According to CHGNet 0.3.0 (machine-learned potential), α-GeTe has a conventional cell volume (hexagonal axes) of 162.9 Å³ and a number of formula units Z of 3.

At the PET-OMAD-S (machine-learned potential) level, Hg5Te3S2 [I4/mmm] shows a conventional cell volume of 493.0 Å³ and a number of formula units Z of 2.

At the LDA level, GaAsSiTe [P3m1] shows a unit cell volume of 98.38 Å³, a number of atoms in the cell of 4 and a volume per atom of 24.60 Å³.

At the r2SCAN+rVV10 level, NbCu2KSe4 [#40] shows a volume of the conventional unit cell (32 atoms) of 808.6 Å³ and a volume per atom of 25.27 Å³.

According to PBE, Rb2LuCl5 [C2] has a cell volume V of 1048 Å³, a number of formula units Z of 4 and a volume per atom of 32.75 Å³.

At the PBEsol level, GaF3 [R-3c] shows a unit cell volume (hexagonal axes) of 283.6 Å³ and a number of atoms in the cell of 24.

At the PBEsol level, TaTiC2 [#166] shows a volume of the conventional unit cell (hexagonal axes, Z = 6) of 251.3 Å³ and a volume per atom of 10.47 Å³.

According to r2SCAN, HgGd2 [#139] has a volume of the conventional unit cell of 171.4 Å³ and a number of atoms in the cell of 6.